Computed values

* NaInSnTeSe6 [C2]: r2SCAN+rVV10 cell volume (Z = 2) 554.6 Å³
* LiAsCO [Cmcm]: HSE06+D3(BJ) volume of the conventional unit cell 274.1 Å³, number of formula units Z 4
* BaSbO3 [C2/m]: PBEsol conventional cell volume 301.8 Å³, number of formula units Z 4
* Pb2BiTaO6 [Pmm2]: rev-vdW-DF2 cell volume V 169.6 Å³, number of formula units Z 1
* SrMgAl2 [Cmcm]: r2SCAN unit cell volume (16 atoms) 400.3 Å³
* NbGeO4 [Cmmm]: PET-OMAD-S (machine-learned potential) unit cell volume 126.6 Å³, number of formula units Z 2
* BiRuO3 [R3m]: PBE cell volume V (hexagonal axes, Z = 3) 202.0 Å³
* CSi3 [Pmma]: PET-OMAD-S (machine-learned potential) unit cell volume (8 atoms) 121.1 Å³
* ZrNbPd2Ga2 [Pm]: PBEsol volume of the unit cell (6 atoms) 95.19 Å³, volume per atom 15.87 Å³
* Li3CrS4 [P-43m]: BLYP unit cell volume (Z = 1) 226.5 Å³, volume per atom 28.32 Å³
* BaPbCdO2Cl2 [Cm]: r2SCAN cell volume 323.4 Å³, number of formula units Z 2
* CdAlSbO [Cm]: r2SCAN volume of the conventional unit cell (8 atoms) 180.2 Å³